Computed values

According to HSE, SnPb7S2Se2Te4 (I4mm) (remark: doubtful: it includes the strain energy of another functional's geometry) has an energy of mixing from Pb4SSeTe2 and Sn4SSeTe2 in the P4mm structure of 0.495 meV/atom.